Calculations on Ga2S3 [#44] (at 300 K) with r2SCAN meta-GGA yield a median speed (heat carriers along the worst direction) of 1.7 km/s and a median lifetime (heat carriers along the worst direction) of 41 ps.
With r2SCAN meta-GGA, we obtain for indium β-alumina (Al11InO17) (at 300 K) a median speed (heat carriers along the best direction) of 3.6 km/s and a median lifetime (heat carriers along the best direction) of 4.0 ps.
With r2SCAN meta-GGA, we obtain for Bi2TeO6 [#14] (at 300 K) a median speed (heat carriers along the worst direction) of 1.1 km/s and a median lifetime (heat carriers along the worst direction) of 14 ps.
Calculations on salesite CuIO4H (at 300 K) with r²SCAN+rVV10 yield a median speed (heat carriers along the best direction) of 1.7 km/s and a median lifetime (heat carriers along the best direction) of 6.3 ps.
With r²SCAN+rVV10, we obtain for Dy2RbCl7 [#62] (at 300 K) a median speed (heat carriers along the worst direction) of 1.2 km/s and a median lifetime (heat carriers along the worst direction) of 7.6 ps.
With r2SCAN meta-GGA, we obtain for Fe2Na2OSe2 [#139] (at 300 K) a median speed (heat carriers along the best direction) of 2.1 km/s and a median lifetime (heat carriers along the best direction) of 5.9 ps.
With r²SCAN+rVV10, we obtain for MnS2 [#164] (at 300 K) a median speed (heat carriers along the worst direction) of 0.89 km/s and a median lifetime (heat carriers along the worst direction) of 20 ps.
Calculations on GaCoCuF6 [#163] (at 300 K) with r²SCAN+U yield a median speed (heat carriers along the best direction) of 1.6 km/s and a median lifetime (heat carriers along the best direction) of 1.6 ps.